{"formula": "Ba4SrAu2S7O", "sg": "Cm", "case": "+3% biaxial strain in the (100) plane, other dimensions held", "xc": "GGA-PBEsol", "lowest Γ-point phonon frequency excluding acoustic modes (imaginary reported as negative) [1/cm]": 39.94}
{"formula": "CaWON₂", "sg": "Pmc2₁", "xc": "r2SCAN meta-GGA", "number of electrons in occupied 5d states per W atom": 3.4, "band center ε_5d − E_VBM of occupied W states [eV]": -4.42, "number of electrons in occupied 2p states per O atom": 5.1, "band center ε_2p − E_VBM of occupied O states [eV]": -3.32, "number of electrons in occupied 2p states per N atom": 4.2, "band center ε_2p − E_VBM of occupied N states [eV]": -2.78}
{"formula": "NbSbF₁₀", "sg": "P1̄", "xc": "r²SCAN+rVV10", "RMS atomic displacement (Nb, a axis, 298 K) [Å]": 0.116, "Nb rms displacement from equilibrium along b, ⟨u_b²⟩^(1/2), at 298 K [Å]": 0.132, "Nb c-axis RMS displacement at 298 K [Å]": 0.143, "RMS atomic displacement (Sb, a axis, 298 K) [Å]": 0.118, "Sb rms displacement from equilibrium along b, ⟨u_b²⟩^(1/2), at 298 K [Å]": 0.129, "Sb c-axis RMS displacement at 298 K [Å]": 0.139}
{"formula": "SrNiZn", "sg": "C2/m", "xc": "r2SCAN meta-GGA", "absorption cross section per unit volume of a small sphere in water from 400 to 700 nm [μm²/μm³]": 20, "absorption cross section per unit volume of a small sphere in water from 700 to 1350 nm [μm²/μm³]": 6.5}
{"formula": "HgScF5", "sg": "Immm", "xc": "HSE06 hybrid DFT", "calculated minimum direct band gap [eV]": 5.75, "calculated band gap with SOC [eV]": 4.77, "calculated smallest same-k valence-to-conduction gap with SOC [eV]": 5.57}
{"formula": "Ca2Al2SnSi6O18(OH)2·2H2O", "sg": "P21/c", "xc": "r2SCAN meta-GGA", "effective hole mass parallel to b [m_e]": 2.8, "hole mass along the a-axis [m_e]": 3.1}
{"formula": "ScAgP₂Se₆", "case": "tellurium substitutional on selenium in a sheet, 1/18 substitution", "xc": "HISS", "calculated width of the largest electronic gap close to EF [eV]": 2.905, "calculated E_LUMO − E_HOMO [eV]": 2.905}
{"formula": "La8Ir4Pd", "sg": "C2/m", "xc": "r2SCAN meta-GGA", "(ρλ)_max (worst transport axis) [×10⁻¹⁶ Ω m²]": 29.6, "spin polarisation of the current [%]": 24}
{"formula": "Al6BP7", "sg": "R3m", "case": "neutral Al vacancy (site 6 of 6), 56-atom cell, from the pure elements", "xc": "MACE-MPA-0+D3(BJ) (machine-learned potential)", "defect formation energy [eV]": 3.0}
{"formula": "Al₂O₃(011̄2) (R3̄c) covered by VIr₃(111) (Pm3̄m)", "xc": "r²SCAN+rVV10", "remark": "this method failed a lab check: work of separation", "work of separation (WoS) [J/m²]": 2.01}
{"formula": "Ba2AlO4", "sg": "I4/mmm", "xc": "SevenNet-l3i5 (machine-learned potential)", "remark": "without LO-TO splitting", "highest-frequency Γ mode without LO–TO splitting [1/cm]": 504}
{"formula": "In2TiO3", "sg": "Pnma", "xc": "r²SCAN+U", "calculated bandgap energy [eV]": 1.3}
{"formula": "indium fluoride", "sg": "R3̄c", "lab value": "formation enthalpy = -1189.9 kJ/mol (298 K)", "xc": "r2SCAN meta-GGA", "E_form [eV per atom]": -2.8}
{"formula": "LaHSe", "sg": "P6₃/mmc", "xc": "r2SCAN meta-GGA", "density-of-states mass of conduction electrons [m_e]": 0.43, "conduction-band effective DOS at 300 K [cm⁻³]": 7e+18, "energy separation to the next conduction band [eV]": 0.51, "hole effective mass mp* [m_e]": 0.77, "hole density-of-states effective mass [m_e]": 1.8, "effective DOS Nv (T = 300 K) [cm⁻³]": 6e+19}
{"formula": "Ba₃O₂Br", "sg": "P2₁/m", "xc": "r²SCAN+rVV10", "E_above_hull [meV per atom]": 47, "cohesive energy (E_coh) [eV per atom]": 4.82, "density [g/cm^3]": 4.35}
{"formula": "ammonium polyphosphate form II (NH₄PO₃)", "xc": "r²SCAN+rVV10", "density-of-states mass of conduction electrons [m_e]": 0.51, "conduction-band effective DOS at 300 K [cm⁻³]": 9.1e+18, "energy separation to the next conduction band [eV]": 1.21, "hole effective mass mp* [m_e]": 15, "hole density-of-states effective mass [m_e]": 14, "effective DOS Nv (T = 300 K) [cm⁻³]": 1.4e+21}